Calculated properties

With DFT-r2SCAN, we obtain for YRu2 in P63/mmc (no spin) a bulk modulus B_0 of 179 GPa.
Calculations on MnAsO4·H2O in C2/c with r²SCAN+U yield a bulk modulus B_0 of 63 GPa.
Calculations on hafnium trialuminide in Fmmm with PET-OMAD-S (machine-learned potential) yield a bulk modulus B_0 of 104 GPa.
Calculations on Ca2IP in R-3m with PET-OMAD-S (machine-learned potential) yield a bulk modulus B_0 of 34 GPa.